First-principles data

- cubic Laves phase TmAl₂ (111), terminated by 3 Al, with Tm beneath: r²SCAN vacuum work function 4.41 eV
- NiMoO₄·H₂O (C2/c): HSE calculated E_g (direct) 4.34 eV
- tantalum disulfide (0001) [P6₃/mmc] with a HfSiS(001) [P4/nmm] overlayer: r2SCAN+rVV10 work of separation 0.38 J/m2, minimum distance across the interface d_min 3.24 Å, ΔΦ (film relative to the substrate) -1.38 eV
- CoMnGaO₄ (P4₁22): r2SCAN+U shifted to the HSE06 gap direct-transition absorption onset at α = 1 × 10⁴ cm⁻¹ 3.48 eV, calculated energy difference ΔE (absorption onset minus band gap) 0.20 eV, direct-transition absorption onset at α = 10 × 10⁴ cm⁻¹ 3.61 eV, α at 589 nm (direct transitions only) 0.00 per μm, ideal solar conversion efficiency of a 0.5 micron thick PV cell without phonon-assisted absorption 1.3 %
- Bi5Zr2O12 (C2/m), (20-1) surface, ending in half a plane of Bi over Bi and 2 O: r²SCAN scalar surface stress ½ Tr f (positive if tensile) 1.0 N/m
- NASICON-type NaHf₂(AsO₄)₃: r²SCAN effective mass of holes in the a–b plane 1.8 m_0, m_h* (∥ c) 7.3 m_0
- P63/mcm Zr5Al3C(10-10) on Pnma CaSnO3(001): r2SCAN+rVV10 minimum distance across the interface d_min 1.81 Å, interfacial dipole 1.17 eV
- HfTiSi (P4/nmm), uniaxial [110] strain of +1.6%: HSE calculated bandgap energy 0.00 eV
- BaAu₂As₂ (C2/m): r²SCAN EFG tensor eigenvalue V_zz for Ba -3.66 ×10²¹ V/m², electric field gradient asymmetry η at the barium nucleus 0.99, magnitude of the Ba quadrupole coupling constant 20.9 MHz, max. NQR freq. (Ba) 12.0 MHz, EFG tensor eigenvalue V_zz for As 15.8 ×10²¹ V/m², electric field gradient asymmetry η at the arsenic nucleus 0.57
- Cu2ZnSiTeS3 (Cm), at 300 K: r²SCAN 50% quantile of the κ_L-weighted phonon frequency distribution for a 100 nm grain size 46 1/cm, 90% quantile of the κ_L-weighted phonon frequency distribution for a 100 nm grain size 88 1/cm
- Sc2InGaN4 (R3m): r2SCAN+D3(BJ) min. optical phonon freq. at Γ (imag. as negative) 108.4 1/cm, average electronic part of the relative permittivity 8.533, static refractive index n(0) averaged over directions 2.921
- BaMg₃In₉ (C2/m): r²SCAN color coordinate L* 91, a* coordinate in CIELAB color space 0.00, CIELAB b* (+ yellow, − blue) -1, CIELAB chroma C* 2
- Sr₂GeAs₂ (P2₁/c): r2SCAN+rVV10 B/G 1.52, v_l 4.13 km/s, transverse elastic wave velocity v_t 2.44 km/s, mean sound velocity v_m 2.71 km/s, Θ_D 267 K, minimal lattice thermal conductivity (k_min) 0.55 W/m·K
- Bi₃SbS₆ (Cmc2₁): r2SCAN shifted to the HSE06 gap + SOC n (E ∥ a, λ = 589 nm) 4.36, n_b(589 nm) 4.44, index of refraction for c-polarized light (589 nm) 4.61
- Nb5Si3 (P63/mcm): r²SCAN N_4d(E_F) of Nb in states/(eV·Nb atom) 0.72, N_3p(E_F) of Si in states/(eV·Si atom) 0.075
- RaCo2F6 (P-31m): r2SCAN+U magnitude of m_s(Co) with SOC 2.65 μ_B, net spin moment with SOC 5.99 μB per formula unit
- Rb₂LiSc₃S₆ (R3̄m): derived from the RPA on formation and cohesion (on r2SCAN's orbitals) gravimetric heat of formation (RPA, exothermic positive) 4.562 kJ/g
- Li₂CdSiS₂Se₂ (Fmm2): BEEF-vdW 50th-percentile optical transition energy 5.956 eV
- wurtzite GaN (P63mc), Cd on Ga's site next to F on N's site: r²SCAN (−1/+1) transition level above the valence band 2.47 eV
- MnFeAl₂ (I4̄m2): r²SCAN shear elastic modulus 52 GPa, E 138 GPa
- BaPdF5 (C2/c): r²SCAN (remark: elastically unstable) second-order elastic constant C46 -10.5 GPa
- ZnBeSi₂N₄ (I4̄), lithium at the zinc position (Li_Zn): DD-RSH-CAM (remark: further charges may be stable) acceptor ionization energy (−1/0) 1.40 eV, (−1/0) acceptor level below the conduction band 4.20 eV
- NbPt3S8 (P-3m1), on the lattice of NbSn3S8: HISS+SOC electronic density of states near the Fermi level (within about 0.4 eV) 0.266 states/eV per atom
- SrPd (Cmcm): r²SCAN average volume of strontium atoms by Bader partitioning 20.9 Å³, average volume of palladium atoms by Bader partitioning 33.4 Å³
- HgZn₂Te₃ (Pm): r²SCAN unit-cell parameter a 7.682 Å, lattice parameter b 4.421 Å, c 10.86 Å
- La2Rh2Al (C2/c): r²SCAN minimum Rh–Al interatomic distance 2.57 Å, minimum La–Rh interatomic distance 3.00 Å
- CoPS (Pmn2₁): r²SCAN linear pressure coefficient of E_g 4.8 meV/GPa, calculated volume deformation potential of the band gap a_V -0.75 eV, calculated volume deformation potential of the minimum direct band gap -0.08 eV, bulk modulus under hydrostatic loading 158 GPa
- LaAuPt2 (Cmcm): r²SCAN formation energy -0.81 eV per atom
- 2H-MoTe₂, hydrogen in an interstitial position (Hᵢ): r2SCAN+rVV10 with HSE06 band edges (0/+1) donor level above the valence band 1.03 eV, donor ionization energy (0/+1) 0.16 eV
- Bi₃AsTe₆ (R3m), conduction electrons: r2SCAN + SOC (remark: The undoped crystal's own electrons and holes change the coefficient by 10 μV/K or more up to 10¹⁹ per cm³ at 300 K, up to 10¹⁹ at 600 K and up to 10²⁰ at 900 K, and the second set's often at heavier doping and lower temperature too. Those values, of which some even have their sign reversed, hang on the gap, and on giving electrons and holes the same relaxation time. r2SCAN usually makes a gap too narrow. HSE06 gives these bands a gap of 0.07 eV) thermopower at 900 K for a doping level of 1e+20 cm⁻³ -106 μV/K
- CoCuBe2 (P4/mmm), interstitial H: r²SCAN H-induced change in net cell magnetic moment (one atom added) 0.00 μ_B
- KCr(C2O4)2·2H2O (C2/m): r2SCAN+U effective density of states for holes at T = 300 K 5.1e+20 cm^-3, splitting between the top valence band and the next same-spin band 0.17 eV, energy separation between the spin-up and spin-down valence-band maxima 0.29 eV